First-principles data

With r²SCAN+U, we obtain for Fe3 Mn1 O10 P2 (space group P1̄) a density of 4.23 g/cm³ and an energy above competing phases of 17 meV/atom.

Calculations on Ge vacancy in Ca2GeSiN4 (space group I-4) (in equilibrium with the phases into which the crystal would decompose) with r²SCAN with HSE06 band edges (remark: further charges may be stable) yield a formation energy with Fermi level at valence band top (charge -2) of 10.78 eV, a formation energy with Fermi level at valence band top (charge -3) of 12.67 eV and a formation energy with Fermi level at valence band top (charge -4) of 15.37 eV.

With r²SCAN, we obtain for dilute-limit Sn incorporation in intermetallic Tm₆Cu₁₆Al₇ (space group Fm3̄m) (remark: it replaces Al; with a chemical potential of -0.89 eV for the replaced atom) a heat of solution from its element of -0.57 eV.

Calculations on intermetallic CaIr₄Ga₆ (space group I4̄2m) with r²SCAN yield a mean Bader charge (Ca) of 1.42 e, a mean Bader charge (Ir) of -1.18 e and a mean Bader charge (Ga) of 0.55 e.

With SevenNet-l3i5 (machine-learned potential), we obtain for the cadmium indium lead oxide CdIn₂PbO₆ (space group R3) a volume of 13.9 Å³ per atom.

With r²SCAN, we obtain for intermetallic Ca₂MgPd₃Ga₄ (space group P4̄m2) a states at the Fermi level of 0.52 per eV per atom.

Calculations on Ba1 O6 Sb2 (space group P4/mmm) (biaxially strained by +1% in the (001) plane) with HSE yield a lowest optical phonon at the zone centre (negative if imaginary) of 122.5 cm⁻¹.

Calculations on CaLa3GaSi3 (space group Pmm2) with r²SCAN yield a shear modulus of 39.9 GPa, a Young's modulus of 98.6 GPa, a Poisson ratio of 0.24, a density of 4.88 g/cm³, a hydrostatic bulk modulus of 62.0 GPa and a universal anisotropy index of 0.41.

Calculations on intermetallic TiNi₄Pd (space group F4̄3m) with r²SCAN yield a log moment slope with log volume of 3.55 and a hydrostatic bulk modulus of 206 GPa.

Calculations on the (100) surface of LaPt2B2C (space group I4/mmm) (7.7 Å film) with HSE yield a work function of 4.04 eV.

Calculations on ordered CdSe₀.₅S₀.₅ (space group Pna2₁) with HSE yield a theoretical least direct gap of 1.89 eV.

With r²SCAN, we obtain for ordered Ba₁.₅Sr₀.₅ZnWO₆ (space group R3m) an electron Frohlich coupling of 3.84, an electron polaron binding of 253 meV, an electron polaron mass of 4.3 m_e and a mean longitudinal polar phonon of 62 meV.

Calculations on Ag2 H1 P1 Se4 (space group P1) with r²SCAN+SOC yield a valence spin splitting of 34 meV, a valence spin splitting coefficient α of 0.22 eV Å, a conduction spin splitting of 0.00 meV and a conduction spin splitting coefficient α of 0.15 eV Å.

With Boltzmann equation in PET-MAD, on a structure that the potential relaxed and DFT didn't, we obtain for the mercury beryllium palladium telluride HgBe₅Pd₂Te₈ (space group P4̄m2) (temperature: 300) a share of the lattice thermal conductivity that is tunnelling between modes at 300 K by the Boltzmann equation in a learned potential of 3.52 %, a share of the heat-carrying phonons' scattering that is by four-phonon collisions at 300 K by the Boltzmann equation in a learned potential of 13.3 %, a free path beyond which half of the heat is carried at 300 K by the Boltzmann equation in a learned potential of 24.5 nm, a lattice thermal conductivity along a at 300 K by the Boltzmann equation in a learned potential of 5.70 W/(m K), a lattice thermal conductivity along b at 300 K by the Boltzmann equation in a learned potential of 5.70 W/(m K) and a lattice thermal conductivity along c at 300 K by the Boltzmann equation in a learned potential of 0.73 W/(m K).

Calculations on the cobalt palladium nickel silicide CoPdNi₂Si₄ (space group Pm) (biaxially strained by +1.5% in the (001) plane) with HSE yield a theoretical band gap of 0.00 eV.

Calculations on the barium titanium nitride Ba₄TiN₄ (space group P1̄) with r²SCAN shifted to the HSE06 gap yield a refractive index at 589 nm (at 36° from c) of 2.83, a refractive index at 589 nm (at 41° from b) of 2.92 and a refractive index at 589 nm (at 45° from a) of 3.28.

With GGA-PBEsol, we obtain for intermetallic Rh₅Co (space group P2/m) (120° spiral spin structure) (remark: doubtful) a net moment of 0.00 μB per atom.

With HSE06+SOC, we obtain for holes in Hf1 O6 Sr1 Te1 (space group P3̄1c) a Seebeck coefficient at 900 K (doping 1e+18 per cm³) of 837 μV/K, a Seebeck coefficient at 900 K (doping 1e+19 per cm³) of 639 μV/K, a Seebeck coefficient at 900 K (doping 1e+20 per cm³) of 441 μV/K and a Seebeck coefficient at 900 K (doping 1e+21 per cm³) of 244 μV/K.

With r²SCAN+rVV10, we obtain for ordered CdTe₀.₇₅S₀.₂₅ (space group R3m) a shear modulus of 14 GPa and a Young's modulus of 38 GPa.

Calculations on Eu1 Po1 (space group Fm3̄m) with r²SCAN+rVV10 yield a shear modulus of 23.0 GPa, a Young's modulus of 56.2 GPa, a Poisson ratio of 0.22, a density of 8.08 g/cm³, a hydrostatic bulk modulus of 33.7 GPa and a universal anisotropy index of 1.5.

With DFT-LDA, we obtain for the strontium copper arsenide SrCuAs (space group P6₃/mmc) (remark: doubtful: it includes the strain energy of another functional's geometry) an energy of formation of -0.83 eV per atom.

With r²SCAN+rVV10, we obtain for the thallium protactinium zirconium selenide Tl₂PaZr₂Se₆ (space group C2/m) a site moments (Pa) of 0.96 μB and a site moments (Zr) of 0.47 μB.

Calculations on La4MgZn5 (space group P4/mmm) with r²SCAN yield a volume of 24.8 Å³ per atom.

Calculations on intermetallic MgTaAu₆ (space group P4/mmm) with GGA-PBEsol yield a lowest optical phonon at the zone centre (negative if imaginary) of 49.12 cm⁻¹.

Calculations on intermetallic Mg₂RuGa₃ (space group R3̄m) (biaxially strained by -1% in the (0001) plane) with SevenNet-l3i5 (machine-learned potential) yield a lowest optical phonon at the zone centre (negative if imaginary) of 40.45 cm⁻¹.

Calculations on As1 Na3 S3 (space group P2₁3) with r²SCAN yield a mean on site force constant (Na) of 31 N/m, a mean on site force constant (As) of 193 N/m and a mean on site force constant (S) of 93 N/m.

Calculations on a neutral In vacancy (next to 2 As and 2 P) in In3Ga5P5As3 (space group Pmm2) (32-atom cell, from the pure elements) with r²SCAN+D3(BJ) yield a defect formation energy of 2.70 eV.

With r²SCAN+rVV10 with HSE06 band edges, we obtain for I-42d CuAlSe2(101) on I-42d CuInSe2(101), fit 2 (remark: this method missed its lab check) a valence offset (film less substrate) of -0.44 eV and a conduction offset (film less substrate) of 1.13 eV.

Calculations on Ge1 Na2 O1 S2 (space group Cmc2₁) with r²SCAN yield a field gradient Vzz (Na) of -1.07 ×10²¹ V/m², a field gradient's asymmetry (Na) of 0.63, a quadrupole coupling size (Na) of 2.69 MHz, a highest NQR line (Na) of 1.43 MHz, a field gradient Vzz (Ge) of -9.60 ×10²¹ V/m² and a field gradient's asymmetry (Ge) of 0.37.

With r²SCAN, we obtain for intermetallic NiPt (space group Cmcm) a field gradient Vzz (Ni) of -1.22 ×10²¹ V/m², a quadrupole coupling size (Ni) of 4.77 MHz and a highest NQR line (Ni) of 2.50 MHz.

Calculations on the point defect Li_Be in magnesium beryllium telluride MgBe₂Te₃ (space group Cc) (Wyckoff position 4a at (0.5, 0.24, 0.99), chemical potentials most favourable to the defect) with r²SCAN+rVV10 with HSE06 band edges yield a formation energy with Fermi level in mid gap of -0.09 eV.

Calculations on intermetallic Ti₂FeCo₃ (space group P3̄m1) with r²SCAN yield an energy of formation of -0.33 eV per atom.